Calculated properties

delafossite CoPtO2
functional: PET-OMAD-S (machine-learned potential)
unit cell volume (hexagonal axes): 120.8 Å³
number of formula units Z: 3

W3NbCN3 in P3m1, #156
functional: DFT-LDA
unit cell volume: 81.71 Å³
number of atoms in the cell: 8

GaNiAgSc in P-3m1, #164
functional: PET-OMat-S (machine-learned potential)
unit cell volume: 134.5 Å³
number of atoms in the cell: 8

Hg2Sn2STe3 in Pmmm
functional: DFT (PBE)
unit cell volume (8 atoms): 235.2 Å³

Ga3InN3Sb in Pmm2, #25
functional: GFN1-xTB (tight binding)
unit cell volume: 127.2 Å³
number of formula units Z: 1

Al5MoTi2 in Pmm2, #25
functional: MACE-MPA-0 (machine-learned potential)
unit cell volume (8 atoms): 125.1 Å³

Y4Ir2AgAuC2 in I4/mmm
functional: r2SCAN meta-GGA
unit cell volume: 386.1 Å³
number of atoms in the cell: 20

PdFeNaF6 in R3, #146
functional: r2SCAN+U
unit cell volume (hexagonal axes, 27 atoms): 378.5 Å³